Calculated properties

[HSE06+BSE] trigonal BaPbBO₃Br (P3), ε_biax = +2.4% in the (0001) plane: binding energy of the lowest direct exciton = 1.027 eV, energy of the lowest bright exciton = 4.271 eV, refractive index at 589 nm with excitons = 1.999